DFT-HSE06 run on Zn8TeSe7 (space group F-43m, No. 216), substitutional Er impurity at the Zn site (Er_Zn), at (0.62, 0.62, 0.62) on a 16e lattice site (remark: further charges may be stable; 4f levels left out) finished: trap level Et − Ev (0/+) = 2.05 eV, trap depth Ec − Et (0/+) = 0.02 eV
r²SCAN+rVV10 run on PdNbI6 (space group C2/m, No. 12) finished: average volume per atom = 36.3 Å³/atom
DFT-r2SCAN run on La2IrCu3 (space group Fmmm, No. 69) finished: average volume per atom = 20.9 Å³/atom
DFT-r2SCAN run on Ta3V2Mo (space group Cmmm) finished: ħω_p = 2.87 eV, RMS Fermi velocity = 2.52 ×10⁵ m/s, resistivity–mean free path product (ρλ) = 17.1 ×10⁻¹⁶ Ω m², ħω_p,min = 2.48 eV, maximum Drude plasma frequency = 3.19 eV, ρ0λ along the best axis = 15.4 ×10⁻¹⁶ Ω m²
DFT-r2SCAN run on ScTiIrCu (space group F-43m, No. 216) finished: ħω_p = 3.57 eV, RMS Fermi velocity = 2.94 ×10⁵ m/s, resistivity–mean free path product (ρλ) = 11.6 ×10⁻¹⁶ Ω m²
DFT-r2SCAN run on CaPd2As (space group Pnma) finished: per-atom electron population of the occupied Pd(4d) states = 9.4, DOS-weighted average of E − EF over occupied Pd 4d states = -3.13 eV, per-atom electron population of the occupied As(4s) states = 1.6, DOS-weighted average of E − EF over occupied As 4s states = -11.92 eV, per-atom electron population of the occupied As(4p) states = 4.0, DOS-weighted average of E − EF over occupied As 4p states = -3.99 eV
DFT-r2SCAN run on Co2Pd4Ni3 (space group C2/m, No. 12) finished: magnetization M = 0.87 μB per atom
SevenNet-0 (machine-learned potential) run on RuCoNi (space group P3m1, No. 156) (remark: without LO-TO splitting) finished: maximum zone-center phonon frequency (no LO-TO splitting) = 276 1/cm
DFT-r2SCAN run on BaAg2SiS3Se (space group Cm) finished: me* = 0.23 m_0
r²SCAN+U+rVV10 run on MnSO3·3H2O (space group P212121, No. 19) finished: Vzz at the Mn nucleus = -1.10 ×10²¹ V/m², Mn quadrupolar asymmetry parameter ηQ = 0.14, Mn quadrupolar coupling magnitude = 8.76 MHz, highest nuclear quadrupole resonance frequency of manganese = 2.62 MHz, Vzz at the S nucleus = -21.0 ×10²¹ V/m², S quadrupolar asymmetry parameter ηQ = 0.05
r²SCAN+rVV10 run on Bi2Ge3Te6 (space group R3m, No. 160) finished: density of states at the Fermi level with spin-orbit coupling = 0.09 per eV per atom
DFT-HSE06 run on chalcopyrite MgGeAs2, Ge 3d5/2 core-level photoemission finished: binding energy with respect to the top of the valence band = 29.13 eV